crystal & symmetry & system & functional & remark & result \\
\hline
tetragonal BTO & - & Mo-for-Ba substitution (MoBa) & r2SCAN with HSE06 band edges & further charges may be stable; By its imaginary polar vibration the perfect crystal would distort at 0 K, and these numbers are for the undistorted form & zero-phonon line energy E_ZPL for capture of a hole by the defect with charge +3 1.89 eV; reorganisation energy λ for hole capture by a centre of charge +3 0.74 eV; avg. phonon energy (h⁺ capture at q = +3) 69 meV; lower bound on the Huang–Rhys factor S for hole capture in charge state +3 10.7; classical hole capture barrier from the configuration coordinate diagram (initial charge +3) 0.45 eV; luminescence peak if a centre of charge +3 captures a hole radiatively 1.15 eV \\
elpasolite Cs2KCrF6 & - & - & r2SCAN+U shifted to the HSE06 gap & - & refractive index extrapolated to infinite wavelength 1.51; electronic dielectric constant 2.29; index of refraction at 589 nm 1.52; Abbe number 84; energy at which direct absorption first reaches 1 per micrometre 8.45 eV; computed onset–gap separation (E_onset − E_gap) 2.50 eV \\
barium bismuth oxide Ba5Bi2O2 & C2/m & conduction electrons & HSE06 with spin–orbit coupling & - & S at carrier concentration 1e+18 cm⁻³ and T = 300 K -504 uV/K; S at carrier concentration 1e+19 cm⁻³ and T = 300 K -310 uV/K; S at carrier concentration 1e+20 cm⁻³ and T = 300 K -144 uV/K; S at carrier concentration 1e+21 cm⁻³ and T = 300 K -47 uV/K \\
intermetallic ZrMn & Fd-3m & - & DFT-r2SCAN & - & Fermi-level DOS projected onto Zr 4d orbitals (per eV per Zr atom) 0.70; Fermi-level DOS projected onto Mn 3d orbitals (per eV per Mn atom) 0.39 \\
wurtzite-derived Mg2SbN3 & Cmc21 & at 300 K & DFT-r2SCAN & - & frequency at which the normalised accumulated lattice thermal conductivity reaches 50% 69 1/cm; frequency at which the normalised accumulated lattice thermal conductivity reaches 90% 211 1/cm \\
potassium neptunium iodide KNpI6 & C2/m & - & r2SCAN+rVV10 & - & largest local spin moment inside an integration sphere 2.84 Bohr magnetons \\
intermetallic Pt9ZnIn2 & P4/mmm & Ga-for-In substitution (GaIn), substituted fraction x = 1/4 & DFT-r2SCAN & - & lattice constant a 3.966 Å; lattice parameter c 11.83 Å; mean dopant-site bond length (CN = 12) 2.787 Å; per-atom volume change ΔV/V0 -1.288 % \\
Cu4Zn & I4/m & - & DFT-r2SCAN & - & ε1 at 633 nm -14; imaginary part of the relative permittivity at 633 nm 2.4 \\
Tl2ReI2Br4 & C2/m & - & r2SCAN+rVV10 & - & unsigned on-site spin magnetic moment (Re, w/ SOC) 1.86 Bohr magnetons \\
Ba2GaVO6 & Fm-3m & - & DFT-PBEsol & - & compression modulus 169 GPa \\
intermetallic ZrTa2Hf3 & P4/mmm & - & SevenNet-0 (machine-learned potential) & - & wavenumber of the lowest-lying optical phonon at the Brillouin zone centre (negative if imaginary) 42.76 1/cm \\
potassium ytterbium oxide KYbO2 & R-3m & - & HSE06+BSE & - & binding energy E_bind of the lowest momentum-direct exciton 0.581 eV; lowest bright exciton energy 5.175 eV; refractive index at 589 nm including excitonic effects 1.915 \\